DFT results

According to SevenNet-0 (machine-learned potential), Cu2InAlO4 (space group P-3m1) has a volume of the unit cell of 97.26 Å³, a number of atoms in the cell of 8 and a volume per atom of 12.16 Å³. According to LDA, Cd6SSe3Te2 (space group C2/m, no. 12) has a volume of the unit cell of 555.8 Å³ and a number of atoms in the cell of 24. According to PBE, Cs3GdBr2Cl4 (space group C2/c, no. 15) has a volume of the unit cell of 1886 Å³ and a number of atoms in the cell of 40. According to r²SCAN, LiMgPtSb (space group F-43m) has a volume of the unit cell of 272.1 Å³, a number of formula units Z of 4 and a volume per atom of 17.01 Å³. At the r²SCAN+D3(BJ) level, GaAl2P2As (space group Imm2) shows a volume of the unit cell (Z = 2) of 251.5 Å³ and a volume per atom of 20.95 Å³. At the PBEsol level, La3TaO7 (space group C222_1, no. 20) shows a volume of the unit cell of 655.2 Å³ and a number of atoms in the cell of 44. According to r²SCAN, Ta3WMo2 (space group P4/mmm, no. 123) has a volume of the unit cell (6 atoms) of 100.0 Å³ and a volume per atom of 16.67 Å³. According to HSE06, Ba3PtO4 (space group I4/mmm, no. 139) has a volume of the unit cell (Z = 2) of 289.9 Å³. According to PBEsol, CdHfN2 (space group R-3m, no. 166) has a volume of the unit cell (hexagonal axes) of 149.6 Å³ and a number of atoms in the cell of 12. According to SevenNet-l3i5+D3(BJ) (machine-learned potential), LiSrP (space group P6_3/mmc, no. 194) has a volume of the unit cell of 127.4 Å³, a number of formula units Z of 2 and a volume per atom of 21.23 Å³. At the r²SCAN+rVV10 level, CaPbCdBr6 (space group P-31c, no. 163) shows a volume of the unit cell of 580.7 Å³, a number of formula units Z of 2 and a volume per atom of 32.26 Å³. According to r²SCAN, MnOs2 (space group P2/m, no. 10) has a volume of the unit cell (Z = 4) of 164.2 Å³. According to PBEsol, V2MoCr (space group Fm-3m) has a volume of the unit cell of 207.8 Å³ and a number of atoms in the cell of 16. According to PET-OMat-S (machine-learned potential), VO2(B) (space group C2/m, no. 12) has a volume of the unit cell (24 atoms) of 288.4 Å³. According to MACE-MPA-0 (machine-learned potential), Sc3Y2Al3N8 (space group Cm, no. 8) has a volume of the unit cell of 369.7 Å³ and a number of atoms in the cell of 32. According to r²SCAN, LiCr2PaO8 (space group I-4m2, no. 119) has a volume of the unit cell (Z = 2) of 305.5 Å³.